Calculated properties

Formula, Space group, Method, Result
Na2S2O6, P-31m, DFT (r2SCAN), effective mass of holes in the c direction 0.58 m0
Ba3PdSn2O9, P-3m1, DFT (r2SCAN), m* of holes parallel to the (001) plane 5.6 m0; effective mass of holes in the c direction 5.0 m0
Ag3SnF7, Cm, DFT (r2SCAN), "a-axis hole mass m_h,a 13 m0; m_h* along b 24 m0"
C₁₁H₁₂Br₂N₂Pd, P-1, r2SCAN+rVV10, hole mass 4° off [1−11] 7.7 m0; hole effective mass at 20° from the a axis 49 m0
K2MoO3S, C2/m, DFT (r2SCAN), m_h* along b 1.7 m0; hole mass 22° off [101] 7.3 m0
YTaO4, P21/c, DFT (r2SCAN), effective mass of holes at 4° to the c-axis 2.2 m0; m_h* along b 2.4 m0; hole effective mass m_h* at 4° from the (100) normal 6.9 m0
In₂S₃, Cmc2₁, r2SCAN+rVV10, "m_h* along b 0.54 m0; a-axis hole mass m_h,a 1.1 m0; effective mass of holes in the c direction 2.6 m0"
MnO₆Sn₂Zn, R3, r2SCAN+U, m* of holes parallel to the (001) plane 10 m0; effective mass of holes in the c direction 6.6 m0
F₄SrZn, I4/mcm, DFT (r2SCAN), m* of holes parallel to the (001) plane 10 m0; effective mass of holes in the c direction 2.0 m0
Ag₂Br₈PbPu, P-1, r2SCAN+rVV10, m_h* along [1−1−1] 1.0 m0; hole mass 2° off [1−11] 2.2 m0; hole mass 13° off [110] 24 m0
FMn₅O₉, P1, r2SCAN+U+rVV10, hole mass 5° off [01−1] 5.1 m0; hole mass 15° off [1−1−1] 21 m0; hole effective mass at 18° from the a axis 29 m0
C5H11Cl2O3V, P-1, r2SCAN+rVV10, hole effective mass m_h* at 17° from the (100) normal 8.0 m0; effective mass of holes at 13° to the c-axis 26 m0; hole effective mass at 13° from the b axis 44 m0
C₁₄H₁₃NO₆Zn, P-1, r2SCAN+rVV10, hole mass 20° off [101] 7.8 m0; hole mass 15° off [011] 12 m0; hole mass 9° off [110] 21 m0
Rb₃NpO₄(OH)₂·3H₂O, C2/c, DFT (r2SCAN), effective mass of holes at 23° to the ab-plane normal 11 m0; m_h* along b 25 m0; hole mass 9° off [10−1] 29 m0
AlO₈VW₂, P2/c, r2SCAN+U, hole mass 21° off [101] 2.6 m0; hole effective mass at 21° from the a axis 11 m0
Br₄CrCs₂Hg₂, I4/mmm, r2SCAN+rVV10, m* of holes parallel to the (001) plane 3.5 m0; effective mass of holes in the c direction 1.2 m0
CsSiTe₃, Cc, r2SCAN+rVV10, hole effective mass at 18° from the a axis 1.1 m0; effective mass of holes at 18° to the ab-plane normal 1.5 m0; m_h* along b 2.4 m0
C₆H₈N₁₀, P2₁/c, r2SCAN+rVV10, effective mass of holes in the c direction 2.9 m0; m_h* along b 6.1 m0; effective mass of holes normal to the (100) plane 16 m0
Cl₆NaSrTb, P-31c, r2SCAN+rVV10, m* of holes parallel to the (001) plane 16 m0; effective mass of holes in the c direction 1.8 m0
BrCl₅K₆, C2/m, r2SCAN+rVV10, hole mass 10° off [101] 6.9 m0; m_h* along b 9.2 m0; hole mass 10° off [10−1] 9.3 m0
LaNiNpO₆, P-31c, r2SCAN+U, m* of holes parallel to the (001) plane 5.3 m0
LiCdCoF6, C2/c, r2SCAN+U, hole mass 21° off [10−1] 2.2 m0; hole mass 13° off [101] 6.4 m0; m_h* along b 14 m0
C7H4AgBrO3, P21/c, r2SCAN+rVV10, m_h* along b 3.6 m0; hole effective mass at 2° from the a axis 5.5 m0
FeHgO₆Pu, P-31c, r2SCAN+U, m* of holes parallel to the (001) plane 9.8 m0; effective mass of holes in the c direction 5.5 m0
NiO₆RhY₂, C2/m, r2SCAN+U, hole effective mass at 10° from the a axis 4.0 m0; effective mass of holes at 10° to the ab-plane normal 4.8 m0; m_h* along b 5.5 m0
Cd₂Cl₇InRb₂, I4/mmm, r2SCAN+rVV10, m* of holes parallel to the (001) plane 1.4 m0
ordered RhSeBr₀.₅Cl₀.₅, Cm, r2SCAN+rVV10, hole effective mass at 14° from the a axis 0.79 m0; m_h* along b 1.8 m0; effective mass of holes at 14° to the ab-plane normal 3.4 m0
CaHfO₈P₂, Pnma, DFT (r2SCAN), "m_h* along b 1.4 m0; a-axis hole mass m_h,a 5.8 m0; effective mass of holes in the c direction 18 m0"
CeNaO₆Ti₂, R32, r2SCAN+U, m* of holes parallel to the (001) plane 19 m0; effective mass of holes in the c direction 20 m0
Ca₄O₉Ta₂, P2₁/c, DFT (r2SCAN), "a-axis hole mass m_h,a 8.7 m0; hole effective mass perpendicular to the ab plane 17 m0; m_h* along b 18 m0"